Computed values

Formula & Space group & Method & Reflectivity at 450 nm [%] & Reflectivity at 550 nm [%] & Reflectivity at 633 nm [%] & Reflectivity at 650 nm [%] \\
\hline
MgTa2Pd9 & I4/mmm & r2SCAN & 56 & 60 & 57 & 57 \\